As2Se3 (C2/m, #12) / r2SCAN+D3(BJ) / volume of the conventional unit cell (Z = 4): 479.6 Å³
Sn2LaKO6 (P4/mmm, #123) / PBEsol / volume of the conventional unit cell: 134.0 Å³ / number of atoms in the cell: 10
Pt2HfCa (P4/mmm, #123) / r²SCAN / volume of the conventional unit cell (4 atoms): 80.04 Å³
Co2PdPtSi4 (Pm, #6) / PBE / volume of the conventional unit cell (8 atoms): 107.6 Å³ / volume per atom: 13.45 Å³
TlBa2Cu2CmO7 (Pmm2, #25) / r2SCAN+U / volume of the conventional unit cell (13 atoms): 191.6 Å³
Zn6HgSe7 (R3m, #160) / PET-MAD-S 1.6 (machine-learned potential) / volume of the conventional unit cell (hexagonal axes): 992.7 Å³ / number of formula units Z: 3
ordered Sr0.5Ca0.5Ag (Pmma, #51) / r²SCAN / volume of the conventional unit cell: 234.1 Å³ / number of atoms in the cell: 8
HfN (P63/mmc, #194) / PBEsol / volume of the conventional unit cell (4 atoms): 45.68 Å³
KZnLaH6 (P3m1) / PBEsol / volume of the conventional unit cell (9 atoms): 97.15 Å³
LiPF6 (Fm-3m, #225) / HSE06 / volume of the conventional unit cell: 390.9 Å³ / number of atoms in the cell: 32 / volume per atom: 12.22 Å³
SrHfO3 (Cmcm) / LDA / volume of the conventional unit cell: 398.4 Å³ / number of formula units Z: 4 / volume per atom: 19.92 Å³
B3 ZnO / mBEEF / volume of the conventional unit cell: 96.75 Å³ / number of atoms in the cell: 8
K2S3 (Cmc21, #36) / HSE06 / volume of the conventional unit cell: 560.6 Å³ / number of atoms in the cell: 20
KBrCl2 (R-3m) / HSE06 / volume of the conventional unit cell (hexagonal axes, 12 atoms): 493.2 Å³
PbGe (P3m1, #156) / r²SCAN / volume of the conventional unit cell: 254.8 Å³ / number of formula units Z: 4 / volume per atom: 31.86 Å³
Cd4La3CaSi4 (C2/m, #12) / r²SCAN / volume of the conventional unit cell (Z = 2): 595.7 Å³ / volume per atom: 24.82 Å³